HSE06+D3 run on iron orthosilicate in Pnma, orthorhombic (remark: D3 may have made this false) finished: compression modulus = 146 GPa; vs expt.: bulk modulus = 137.6 GPa (fayalite (olivine), single crystal, adiabatic, Brillouin spectroscopy)
r2SCAN run on Mo4Pd in Fmmm, orthorhombic finished: lowest optical phonon frequency at Γ (imaginary shown as negative) = -69.03 cm-1